Crystal  Space group  System  Method  Result
C$_{17}$H$_{15}$ClN$_{2}$O$_{5}$  P$\bar{1}$, No. 2  -  r2SCAN+rVV10 shifted to the HSE06 gap  refractive index at 589 nm (at 22° from c) 1.62; refractive index at 589 nm (at 4° from a) 1.87; refractive index at 589 nm (at 31° from b) 2.29
nevskite (bismuth monoselenide)  -  electron transport  HSE06+SOC  Seebeck coefficient at 600 K (doping 1e+18 per cm³) -31 μV/K; Seebeck coefficient at 600 K (doping 1e+19 per cm³) -35 μV/K; Seebeck coefficient at 600 K (doping 1e+20 per cm³) -59 μV/K
zinc phosphorus trisulfide  C2/m, No. 12  -  ensemble Monte Carlo (on r2SCAN's valleys corrected by HSE06)  mean velocity of electrons over their first 50 nm at 100 kV/cm 1.08 10⁷ cm/s; drift velocity of electrons at 100 kV/cm 1.05 10⁷ cm/s
monoclinic RbNaSb2O4  #5  -  HSE06  calculated least direct gap 3.43 eV; calculated band gap with spin-orbit coupling 3.27 eV; calculated least direct gap with spin-orbit coupling 3.42 eV